First-principles data

When a Te interstitial in SrGeTeO6 (P312, no. 149) is calculated with r²SCAN with HSE06 band edges (remark: further charges may be stable), the number of unpaired spins in charge state +4 is 0.00, the number of unpaired spins in charge state +3 is 1, the number of unpaired spins in charge state +2 is 0.00, the number of unpaired spins in charge state +1 is 1 and the number of unpaired spins in charge state 0 is 0.00. When a C dopant on an O site in β-beryllia is calculated with r²SCAN with HSE06 band edges, the number of unpaired spins in charge state +4 is 0.00, the number of unpaired spins in charge state +2 is 0.00, the number of unpaired spins in charge state +1 is 3, the number of unpaired spins in charge state 0 is 2, the number of unpaired spins in charge state -1 is 1 and the number of unpaired spins in charge state -2 is 0.00. We ran r²SCAN with HSE06 band edges on a Fe dopant on a Mo site in triclinic silver dimolybdate (2i site at (0.33, 0.32, 0.75)) and found that its number of unpaired spins in charge state +1 is 5, its number of unpaired spins in charge state -1 is 3, its number of unpaired spins in charge state -2 is 4 and its number of unpaired spins in charge state -3 is 5. When Hg vacancy in HgCd3Te4 (P-43m) is calculated with r²SCAN+rVV10 with HSE06 band edges (remark: further charges may be stable), the number of unpaired spins in charge state +2 is 0.00, the number of unpaired spins in charge state -1 is 1 and the number of unpaired spins in charge state -2 is 0.00. When a Be dopant on a B site in Li2B6O9F2 (Cc, no. 9) (crystallographic site 4a located at 0.04, 0.37, 0.6) is calculated with r²SCAN with HSE06 band edges (remark: further charges may be stable), the number of unpaired spins in charge state 0 is 1 and the number of unpaired spins in charge state -1 is 0.00. When a Mg dopant on a La site in La2SiO5 (lanthanum oxyorthosilicate) (P21/c, no. 14) (Wyckoff position 4e at (0.01, 0.12, 0.23)) is calculated with r²SCAN with HSE06 band edges (remark: further charges may be stable), the number of unpaired spins in charge state +2 is 1, the number of unpaired spins in charge state +1 is 0.00 and the number of unpaired spins in charge state -1 is 0.00. When an O dopant on an I site in Ba3S4I2 (C2/c, no. 15) is calculated with r²SCAN+rVV10 with HSE06 band edges (remark: further charges may be stable), the number of unpaired spins in charge state 0 is 1 and the number of unpaired spins in charge state -1 is 0.00. When O vacancy in CaBi2O4 (C2/c) (site 8f at 0.1 0.06 0.28) is calculated with r²SCAN with HSE06 band edges (remark: further charges may be stable), the number of unpaired spins in charge state +2 is 0.00, the number of unpaired spins in charge state +1 is 1 and the number of unpaired spins in charge state 0 is 0.00. We ran r²SCAN+rVV10 with HSE06 band edges on a Si dopant on a N site in C8H8Cu2N8 (P21/c, no. 14) (Wyckoff position 4e at (0.32, 0.04, 0.6)) and found that its number of unpaired spins in charge state +1 is 0.00, its number of unpaired spins in charge state 0 is 1 and its number of unpaired spins in charge state -1 is 0.00. We ran r²SCAN with HSE06 band edges on an O-site vacancy in CaMg3C4O12 (R32, no. 155) (crystallographic site 18f, atomic coordinates (0.01, 0.21, 0.18)) (remark: further charges may be stable) and found that its number of unpaired spins in charge state +2 is 0.00, its number of unpaired spins in charge state 0 is 0.00, its number of unpaired spins in charge state -1 is 1 and its number of unpaired spins in charge state -2 is 0.00. When an interstitial H atom in Sr3WO6 (tristrontium tungstate) (P21/c, no. 14) is calculated with r²SCAN with HSE06 band edges (remark: further charges may be stable), the number of unpaired spins in charge state +1 is 0.00 and the number of unpaired spins in charge state 0 is 1. We ran r²SCAN+rVV10 with HSE06 band edges on F on Se's site in TeSe (P1) (site 1a at 0.5 0.23 0.68) and found that its number of unpaired spins in charge state +1 is 0.00, its number of unpaired spins in charge state 0 is 1 and its number of unpaired spins in charge state -1 is 0.00. When a Si-site vacancy in SiSe2 (silicon diselenide) (I-42d, no. 122) is calculated with r²SCAN+rVV10 with HSE06 band edges (remark: further charges may be stable), the number of unpaired spins in charge state 0 is 0.00, the number of unpaired spins in charge state -1 is 1, the number of unpaired spins in charge state -2 is 0.00, the number of unpaired spins in charge state -3 is 1 and the number of unpaired spins in charge state -4 is 0.00. When interstitial La in cubic La2O3 (Ia-3) is calculated with r²SCAN with HSE06 band edges, the number of unpaired spins in charge state +3 is 0.00 and the number of unpaired spins in charge state +2 is 1. When N on S's site in Ag2Al2TeS3 (C2) (site 2b at 0 0.74 0.5) is calculated with r²SCAN with HSE06 band edges, the number of unpaired spins in charge state 0 is 1 and the number of unpaired spins in charge state -1 is 0.00. We ran r²SCAN+rVV10 with HSE06 band edges on an Al dopant on a Mg site in Mg2BrCl3 (R-3m, no. 166) (Wyckoff position 9e at (0.5, 0, 0)) and found that its number of unpaired spins in charge state +1 is 0.00, its number of unpaired spins in charge state 0 is 1 and its number of unpaired spins in charge state -1 is 0.00. We ran r²SCAN with HSE06 band edges on a Hg-site vacancy in ZnHgMg2S4 (I-42m, no. 121) and found that its number of unpaired spins in charge state +3 is 1, its number of unpaired spins in charge state +2 is 0.00, its number of unpaired spins in charge state -1 is 1 and its number of unpaired spins in charge state -2 is 0.00. We ran r²SCAN with HSE06 band edges on a S interstitial in ZnCd3S4 (P-43m, no. 215) and found that its number of unpaired spins in charge state +1 is 1 and its number of unpaired spins in charge state 0 is 0.00. We ran r²SCAN with HSE06 band edges on Mg on Al's site in Ca3Al2Si3O12 (Ia-3d) (remark: further charges may be stable) and found that its number of unpaired spins in charge state 0 is 1 and its number of unpaired spins in charge state -1 is 0.00. When a Te interstitial in Zn2CdTe3 (Cc, no. 9) is calculated with r²SCAN+rVV10 with HSE06 band edges, the number of unpaired spins in charge state +1 is 1, the number of unpaired spins in charge state 0 is 0.00 and the number of unpaired spins in charge state -2 is 0.00. When an O-site vacancy in Ta3BiO9 (P21/m, no. 11) (Wyckoff position 2e at (0.09, 0.25, 0.98)) is calculated with r²SCAN with HSE06 band edges (remark: further charges may be stable; By its imaginary polar vibration the perfect crystal would distort at 0 K, and these numbers are for the undistorted form), the number of unpaired spins in charge state +2 is 0.00 and the number of unpaired spins in charge state +1 is 1. When Li on Zn's site in Zn4Se3S (P-43m) is calculated with r²SCAN with HSE06 band edges (remark: further charges may be stable), the number of unpaired spins in charge state 0 is 1 and the number of unpaired spins in charge state -1 is 0.00. We ran r²SCAN+rVV10 with HSE06 band edges on a Mg-on-Sn antisite in Sn2BeMgAs4 (I-4, no. 82) (Wyck. 2d, x/a = 0, y/b = 0.5, z/c = 0.75) (remark: further charges may be stable) and found that its number of unpaired spins in charge state -1 is 1 and its number of unpaired spins in charge state -2 is 0.00. We ran r²SCAN+rVV10 with HSE06 band edges on a La dopant on a Sr site in Ca3SrTe4 (Cmmm, no. 65) and found that its number of unpaired spins in charge state +1 is 0.00 and its number of unpaired spins in charge state 0 is 1. When a Li-site vacancy in PrLiO2 (P21/c, no. 14) is calculated with r²SCAN with HSE06 band edges (remark: further charges may be stable), the number of unpaired spins in charge state 0 is 1 and the number of unpaired spins in charge state -1 is 0.00. We ran r²SCAN with HSE06 band edges on a Li dopant on a Sr site in Al7Sr6O16F (I-42d, no. 122) (8d site (0.64, 0.25, 0.12)) (remark: further charges may be stable) and found that its number of unpaired spins in charge state 0 is 1 and its number of unpaired spins in charge state -1 is 0.00. When a Hf-site vacancy in HfI4 (hafnium(IV) iodide) (C2/c, no. 15) is calculated with r²SCAN+rVV10 with HSE06 band edges, the number of unpaired spins in charge state 0 is 0.00, the number of unpaired spins in charge state -1 is 1 and the number of unpaired spins in charge state -2 is 0.00. When O vacancy in Ag2ZnO4 (I41/a) is calculated with r²SCAN with HSE06 band edges (remark: further charges may be stable; The perfect crystal gains by a distortion that a defect or a carrier set off in another calculation, so it is probably unstable at 0 K, and these numbers are for the undistorted form), the number of unpaired spins in charge state +1 is 1, the number of unpaired spins in charge state 0 is 0.00, the number of unpaired spins in charge state -1 is 1 and the number of unpaired spins in charge state -2 is 0.00. We ran r²SCAN with HSE06 band edges on a P dopant on a C site in rhombohedral aluminium carbide (crystallographic site 3a located at 0, 0, 0) and found that its number of unpaired spins in charge state +1 is 0.00 and its number of unpaired spins in charge state 0 is 1. We ran r²SCAN with HSE06 band edges on an O-site vacancy in SnK2S6O21 (P-3, no. 147) (6g site at (0.18, 0.75, 0.47)) (remark: further charges may be stable) and found that its number of unpaired spins in charge state +1 is 1 and its number of unpaired spins in charge state 0 is 0.00. We ran r²SCAN+rVV10 with HSE06 band edges on an Al dopant on a Zn site in GaZnLa3Se7 (P63, no. 173) and found that its number of unpaired spins in charge state +1 is 0.00, its number of unpaired spins in charge state 0 is 1 and its number of unpaired spins in charge state -1 is 0.00. When a N dopant on a S site in Ba4SeS3 (Cmmm, no. 65) (Wyck. 2d, x/a = 0, y/b = 0, z/c = 0.5) is calculated with r²SCAN+rVV10 with HSE06 band edges, the number of unpaired spins in charge state +2 is 1, the number of unpaired spins in charge state +1 is 0.00, the number of unpaired spins in charge state 0 is 1 and the number of unpaired spins in charge state -1 is 0.00.